Formula	Space group	Functional	Result
PdAu4Zn intermetallic	C2/m, no. 12	r²SCAN	g(E_F) 0.24 per eV per atom
Cs3TlCu2Br8 (cesium thallium copper bromide)	P-3m1, no. 164	r2SCAN+rVV10	electron effective mass for density of states calculations 0.76 m_0; effective DOS N_c (T = 300 K) 1.7e+19 cm⁻³; E_CB2 − E_CB1 3.64 eV; effective mass of a hole (m*_h) 5.8 m_0; valence band DOS mass 9.7 m_0; 300 K effective density of valence-band states N_V 7.5e+20 cm⁻³